Within DFT (r2SCAN), Sr<sub>2</sub>Pd<sub>2</sub>Au [Immm] is found to have an interband ε2 (0.5 eV) of 18, an interband ε2 (0.75 eV) of 20, an interband ε2 (1 eV) of 25, an interband ε2 (1.25 eV) of 21, an interband ε2 (1.5 eV) of 13 and an interband ε2 (2 eV) of 11.

CuPtS<sub>2</sub> [Pmna] was studied in DFT (r2SCAN), where its interband ε2 (0.5 eV) equals 5.4, its interband ε2 (0.75 eV) equals 3.7, its interband ε2 (1 eV) equals 1.6, its interband ε2 (1.25 eV) equals 3.6, its interband ε2 (1.5 eV) equals 5.8 and its interband ε2 (2 eV) equals 8.7.

Er<sub>3</sub>Ni<sub>6</sub>Si<sub>2</sub> [Im-3m] was studied in DFT (r2SCAN), where its interband ε2 (3 eV) equals 10 and its interband ε2 (5 eV) equals 7.3.

BaSr<sub>2</sub>Au<sub>4</sub> [Immm] was studied in DFT (r2SCAN), where its interband ε2 (0.5 eV) equals 34, its interband ε2 (0.75 eV) equals 22, its interband ε2 (1 eV) equals 14, its interband ε2 (1.25 eV) equals 16, its interband ε2 (1.5 eV) equals 16 and its interband ε2 (2 eV) equals 11.

Within DFT (r2SCAN), TaV<sub>4</sub>B<sub>6</sub> [Cmmm] is found to have an interband ε2 (0.5 eV) of 75, an interband ε2 (0.75 eV) of 42, an interband ε2 (1 eV) of 34, an interband ε2 (1.25 eV) of 34, an interband ε2 (1.5 eV) of 29 and an interband ε2 (2 eV) of 19.

Within DFT (r2SCAN), SrCu<sub>2</sub>GeP [I4mm] is found to have an interband ε2 (0.5 eV) of 9.1, an interband ε2 (0.75 eV) of 6.6, an interband ε2 (1 eV) of 6.3, an interband ε2 (1.25 eV) of 6.6, an interband ε2 (1.5 eV) of 17 and an interband ε2 (2 eV) of 14.

Within DFT (r2SCAN), V2CrNi [P4/mmm] is found to have an interband ε2 (0.5 eV) of 86, an interband ε2 (0.75 eV) of 60, an interband ε2 (1 eV) of 41, an interband ε2 (1.25 eV) of 29, an interband ε2 (1.5 eV) of 26 and an interband ε2 (2 eV) of 26.

Y<sub>4</sub>GeSbTe<sub>2</sub> [P2/m] was studied in r²SCAN+rVV10, where its interband ε2 (3 eV) equals 7.7 and its interband ε2 (5 eV) equals 10.

Sr<sub>3</sub>Ga<sub>11</sub> [Immm] was studied in DFT (r2SCAN), where its interband ε2 (3 eV) equals 17 and its interband ε2 (5 eV) equals 4.8.

Within r²SCAN+rVV10, Ba2PdP [P21/m] is found to have an interband ε2 (0.5 eV) of 14, an interband ε2 (0.75 eV) of 12, an interband ε2 (1 eV) of 8.6, an interband ε2 (1.25 eV) of 7.0, an interband ε2 (1.5 eV) of 7.4 and an interband ε2 (2 eV) of 11.

Ba2InGaN [P21/m] was studied in r²SCAN+rVV10, where its interband ε2 (0.5 eV) equals 7.8, its interband ε2 (0.75 eV) equals 5.5, its interband ε2 (1 eV) equals 5.3, its interband ε2 (1.25 eV) equals 7.2, its interband ε2 (1.5 eV) equals 7.6 and its interband ε2 (2 eV) equals 6.5.

Within DFT (r2SCAN), SrMg<sub>2</sub>ZnGe [I4mm] is found to have an interband ε2 (0.5 eV) of 13, an interband ε2 (0.75 eV) of 9.6, an interband ε2 (1 eV) of 9.2, an interband ε2 (1.25 eV) of 11, an interband ε2 (1.5 eV) of 18 and an interband ε2 (2 eV) of 27.

Within DFT (r2SCAN), GdRhPt [Imma] is found to have an interband ε2 (3 eV) of 15 and an interband ε2 (5 eV) of 7.2.

CaScZn<sub>4</sub> [F-43m] was studied in DFT (r2SCAN), where its interband ε2 (0.5 eV) equals 65, its interband ε2 (0.75 eV) equals 44, its interband ε2 (1 eV) equals 46, its interband ε2 (1.25 eV) equals 44, its interband ε2 (1.5 eV) equals 22 and its interband ε2 (2 eV) equals 9.1.

NiSiAsP<sub>2</sub> [Cm] was studied in DFT (r2SCAN), where its interband ε2 (3 eV) equals 14 and its interband ε2 (5 eV) equals 14.

Mg2CuGa6 [C2/m] was studied in DFT (r2SCAN), where its interband ε2 (3 eV) equals 13 and its interband ε2 (5 eV) equals 3.4.